DFT results

PuBi2Tl3Te6 (C2/m, No. 12); r²SCAN+rVV10; electron density of states mass: 10 m_e; effective density of conduction states at 300 K: 8.2e+20 per cm³; distance to the next conduction band of its spin: 0.00 eV; hole mass: 0.80 m_e; hole density of states mass: 0.95 m_e; effective density of valence states at 300 K: 2.3e+19 per cm³
cubic Lu2O3(110) contacted by cubic Ag(110); r²SCAN+rVV10 with HSE06 band edges (remark: this method failed a lab check: a barrier's change between two metals on one substrate); electron barrier: 2.53 eV; hole barrier: 3.19 eV
(110) chalcopyrite beryllium silicon nitride surface, BeSiN2-terminated, with BeSiN2 beneath, from the bulk band edges; hybrid DFT (HSE06); surface electron affinity: 2.8 eV
ilmenite-type ZnTiO3 (R-3), interstitial Zn; r²SCAN with HSE06 band edges (remark: further charges may be stable); zero phonon line (hole capture at charge 0): 3.88 eV; relaxation energy (hole capture at charge 0): 0.45 eV; mean phonon energy (hole capture at charge 0): 63 meV; emission peak if radiative (hole capture at charge 0): 3.43 eV
Ag2TeF6 (R-3, No. 148); r²SCAN+D3(BJ); lowest optical phonon at the zone centre (negative if imaginary): -184.4 cm⁻¹
NaTc2Br8 (P-1); r²SCAN+rVV10; calculated band gap: 0.6 eV
Al3Rh4Ti (P4/mmm, No. 123); DFT (r2SCAN); absorption of a small sphere in water (400 to 700 nm): 9.3 μm²/μm³; absorption of a small sphere in water (700 to 1350 nm): 7.5 μm²/μm³
NaBa3NbO6 (R-3c); DFT (r2SCAN); highest phonon frequency: 681 cm-1; mean phonon frequency: 258 cm-1; Debye temperature of the mean phonon frequency: 495 K; widest phonon gap: 63 cm-1; zero point energy: 48.0 meV/atom; isochoric specific heat at 298 K: 0.377 J/(g K)
TiInTl2Cl6 (R-3, No. 148), Mn_Ti center, 1/4 substitution; DFT (r2SCAN); lattice constant a: 7.884 Å; lattice constant c: 16.47 Å; mean distance from the doped site to its 6 nearest neighbours: 2.522 Å; change in volume per atom: 0.473 %
Sn5CoLa (P4/mmm, No. 123), 119Sn Mössbauer spectrum; DFT (r2SCAN); mean isomer shift against CaSnO3 or SnO2: 2.31 mm/s
NiCuS2 (I-42d, No. 122); DFT (r2SCAN); wavelength (dip in reflectance): 420 nm; reflectance (dip in reflectance): 25 %
dimagnesium tricarbide (Pnnm, No. 58), (001) biaxial strain, ε = -1%; LMBJ; calculated band gap: 2.5 eV
tetragonal TlSe(110)/cubic CdS(110) stack; r²SCAN+rVV10 with HSE06 band edges; valence offset (film less substrate): 1.22 eV; conduction offset (film less substrate): -0.371 eV
BaRbPS4 (Pnma, No. 62); r²SCAN+rVV10; electron density of states mass: 0.71 m_e; effective density of conduction states at 300 K: 1.5e+19 per cm³; distance to the next conduction band: 0.29 eV; hole mass: 1.3 m_e; hole density of states mass: 2.7 m_e; effective density of valence states at 300 K: 1.1e+20 per cm³
Cd4Ca4SiGe3 (I4mm, No. 107); DFT (r2SCAN); volume: 24 Å³ per atom
SnPd7As2 (I4/mmm, No. 139); DFT (r2SCAN); mean interband ε2 from 800 to 2500 nm: 39
TiMnFe4 (F-43m); DFT (r2SCAN); log moment slope with log volume: 0.94; hydrostatic bulk modulus: 153 GPa
Nb3Au2/AlAs(001) interface; DFT (r2SCAN); interface energy: 0.55 J/m²
Tl2AgAsS2 (I-4m2, No. 119), under 1 GPa pressure; hybrid DFT (HSE06) (remark: without LO-TO splitting); highest zone-center phonon: 272 cm⁻¹
Na3As (P63/mmc), electrons; r²SCAN + spin-orbit coupling (remark: The undoped crystal's own electrons and holes change the coefficient by 10 μV/K or more up to 10¹⁸ per cm³ at 900 K, and the second set's often at heavier doping and lower temperature too. Those values hang on the gap, and on giving electrons and holes the same relaxation time. r2SCAN usually makes a gap too narrow. HSE06 gives these bands a gap of 0.66 eV); highest power factor over relaxation time (300 K): 1.2 ×10¹⁰ W/(m K² s); highest power factor over relaxation time (600 K): 3.4 ×10¹⁰ W/(m K² s); highest power factor over relaxation time (900 K): 6.2 ×10¹⁰ W/(m K² s)
GaBe2CuSe4 (I-4, No. 82); DFT (r2SCAN); volume: 19 Å³ per atom
VMnF6 (P-1, No. 2); r²SCAN+U shifted to the HSE06 gap; calculated onset above band gap: 0.04 eV; onset of direct absorption at 10 per μm: 2.39 eV; direct absorption at 589 nm: 0.00 per μm; efficiency of an ideal solar cell 0.5 μm thick by direct absorption: 15.3 %
W3CrS8 (P-6m2, No. 187); r²SCAN+rVV10; mean Bader basin volume (Cr): 9.0 Å³; mean Bader basin volume (W): 12.6 Å³; mean Bader basin volume (S): 21.0 Å³
Ba6Zn6ZrS14 (I4/mcm); r²SCAN+rVV10; bulk modulus: 54 GPa